Q: What does LDA give for Tl2HgSiSe4 [I-42m] (+3.6% shear, axes [110] and [001])?
A: The frequency of the lowest Γ-point optical mode (negative values denote imaginary frequencies) is 23.13 cm⁻¹.

Q: What does r2SCAN+D3(BJ)-ATM give for Be2CdZnS4 [P3m1]?
A: The frequency of the lowest Γ-point optical mode (negative values denote imaginary frequencies) is 43.18 cm⁻¹, the mean electronic dielectric constant ε∞ is 5.277, the zero-frequency electronic refractive index (directional average) is 2.297 and the extraordinary minus ordinary refractive index is 0.102.

Q: What does HSE06 give for GaAlNP [P3m1]?
A: The frequency of the lowest Γ-point optical mode (negative values denote imaginary frequencies) is 72.54 cm⁻¹.

Q: What does SevenNet-0 (machine-learned potential) give for Ti2AgAl3 [R-3m]?
A: The frequency of the lowest Γ-point optical mode (negative values denote imaginary frequencies) is 54.72 cm⁻¹.